DFT results

With r2SCAN+U, we obtain for Li2PbUBr8 (space group P-1, triclinic) an electron density of states mass of 9.3 m_e, an effective density of conduction states at 300 K of 7.1e+20 per cm³, a distance to the next conduction band of its spin of 0.30 eV, a distance to the conduction bottom of the other spin of 1.05 eV, a hole mass of 2.2 m_e and a hole density of states mass of 1.5 m_e. Calculations on tin monophosphide (SnP) (space group C2/m, monoclinic) with rVV10 (remark: doubtful: the gap is so narrow that the bands may be crossed or inverted) yield a calculated band gap of 0.06 eV.